Calculations on orthorhombic La3Sc2Ag3 in #71 with r2SCAN yield a DOS at E_F of 0.89 per eV per atom.

Calculations on Zr2MnFe in P4/mmm with r2SCAN yield a Zr 4d PDOS per atom integrated over occupied states of 3.2, an occupied Zr 4d band centre relative to E_F of -1.97 eV, a Mn 3d PDOS per atom integrated over occupied states of 5.6, an occupied Mn 3d band centre relative to E_F of -2.73 eV, a Fe 3d PDOS per atom integrated over occupied states of 6.8 and an occupied Fe 3d band centre relative to E_F of -2.01 eV.

With r²SCAN+U, we obtain for tetragonal SrVO3 in #140 a largest spin magnetic moment in an atom-centered sphere of 0.74 μB.

Calculations on hole carriers in hexagonal ordered Sr0.5Ca0.5As in #189 with r²SCAN + SOC (remark: The undoped crystal's own electrons and holes change the coefficient by 10 μV/K or more up to 10¹⁸ per cm³ at 300 K, up to 10¹⁹ at 600 K and up to 10²⁰ at 900 K, and the second set's often at heavier doping and lower temperature too. Those values, of which some even have their sign reversed, hang on the gap, and on giving electrons and holes the same relaxation time. r2SCAN usually makes a gap too narrow. HSE06 gives these bands a gap of 0.57 eV) yield a maximum PF/τ at 300 K with a Seebeck coefficient of at least 100 μV/K in magnitude of 3.1 ×10¹⁰ W/(m K² s) and a maximum PF/τ at 600 K with a Seebeck coefficient of at least 100 μV/K in magnitude of 13 ×10¹⁰ W/(m K² s).

With r²SCAN+rVV10 with HSE06 band edges, we obtain for R-3m CaCN2(01-12) on P42/nmc HfO2(100), fit 2 a valence-band offset (film minus the substrate) of 1.41 eV and a conduction-band offset (film minus the substrate) of -0.0403 eV.

With r²SCAN+rVV10, we obtain for monoclinic NaCuMnTe3 in #11 a Fermi-level DOS including spin-orbit effects of 0.35 per eV per atom.

Calculations on tetragonal Ca2RuZnO6 in #87 with r2SCAN yield a heat of formation of -2.0 eV/atom.

Calculations on monoclinic AgIn2NiBiSb in #5 with HSE06 yield a volume per atom of 22 Å³/atom.

Calculations on monoclinic SrInRuO5 in #12 with r2SCAN yield a volume per atom of 13 Å³/atom.

Calculations on Sr2ZrVO6 in P-1 with r²SCAN+U yield an EFG V_zz (Sr) of -3.21 ×10²¹ V/m², a η of the EFG at Sr of 0.56, a Sr quadrupolar coupling magnitude of 23.7 MHz, a highest pure quadrupole resonance frequency of strontium of 3.84 MHz, an EFG V_zz (Zr) of 3.96 ×10²¹ V/m² and a η of the EFG at Zr of 0.25.

Calculations on rhombohedral Y3RhZn8 in #160 with r2SCAN yield an elastic modulus c11 of 148 GPa, an elastic modulus c12 of 62.9 GPa, an elastic modulus c13 of 57.5 GPa, an elastic modulus c33 of 95.1 GPa, an elastic modulus c44 of 45.3 GPa and an elastic modulus c14 of -2.8 GPa.

Calculations on a-Si0.63B0.25Zn0.12Ox with r²SCAN+rVV10 (remark: a learned potential made the glass; the cells have voids) yield a volumetric mass density of 2.40 g/cm³.